First-principles data

According to BEEF-vdW, V5Si3 (pentavanadium trisilicide) (I4/mcm) has a spin moment of V of 0.00 μB.